We ran r2SCAN+U on Mg4VO5 (R-3m) (temperature: 300) and found that its relative weight of four-phonon processes in the scattering of heat-conducting phonons at 300 K (r2SCAN+U Boltzmann transport) is 10.1 %, its r2SCAN+U BTE phonon MFP at 50% thermal conductivity accumulation at 300 K is 22.8 nm and its gain in phonon thermal conductivity at 300 K with a single isotope per element (r2SCAN with a Hubbard U) is 9.7 %. We ran r2SCAN+U on Ni2O3 (nickelic oxide) (C2/m) (temperature: 300) and found that its relative weight of four-phonon processes in the scattering of heat-conducting phonons at 300 K (r2SCAN+U Boltzmann transport) is 3.2 % and its r2SCAN+U BTE phonon MFP at 50% thermal conductivity accumulation at 300 K is 49.7 nm.